r2SCAN+rVV10 predicts that K2AsBr5 in I4mm, tetragonal has an electron effective mass of 0.59 m₀. DFT (r2SCAN) predicts that Sc2O2Se in I4/mmm, tetragonal has a B/G ratio of 3.46, a P-wave velocity V_P of 5.71 km s⁻¹, a speed of sound (transverse waves) of 2.61 km s⁻¹, an average elastic wave velocity v_m of 2.94 km s⁻¹, a Debye temperature θ_D of 357 K and a minimum lattice thermal conductivity of 1.0 W/(m K). r2SCAN+rVV10 predicts that the 121Sb Mössbauer spectrum of NaAg2SbS4 in I-42m, tetragonal has a Sb IS vs. InSb of 1.95 mm/s, a Sb quadrupole coupling constant of -0.87 mm/s, a Sb-site V_zz of 1.98 ×10²¹ V/m² and an antimony electric field gradient (EFG) asymmetry parameter of 0.00. DFT (r2SCAN) gives Nb5Ru6Pt in Immm, orthorhombic a bulk modulus of 255 GPa. DFT (r2SCAN) predicts that Ti3BTe in P21/m, monoclinic has a R at λ = 450 nm of 48 %, a R at λ = 550 nm of 49 %, a R at λ = 633 nm of 51 % and a R at λ = 650 nm of 51 %. r2SCAN+rVV10 with HSE06 band edges predicts that SnSe (010) [Cmcm] deposited on Ag2SiS3 (001) has a valence band offset (film relative to the substrate) of 1.30 eV and a conduction band offset (film relative to the substrate) of -0.722 eV. DFT (r2SCAN) predicts that Nb2RuAu in P4/mmm, tetragonal has an intraband plasma frequency of 6.18 eV, a √⟨v_F²⟩ of 5.92 ×10⁵ m/s, a product of electrical resistivity ρ and carrier mean free path λ of 8.01 ×10⁻¹⁶ Ω m², a lowest plasma frequency ω_p of 6.13 eV, a Drude plasma energy (maximum over directions) of 6.30 eV and a ρλ product along the best axis of 7.99 ×10⁻¹⁶ Ω m². hybrid DFT (HSE06) gives Ge on Zn's site in CdZnGe2P4 in I-4 a double donor level (+2/+1) above E_v of 1.01 eV, a double donor level (+2/+1) below E_c of 0.84 eV, a donor level (+1/0) above E_v of 1.25 eV and a donor level (+1/0) below E_c of 0.59 eV.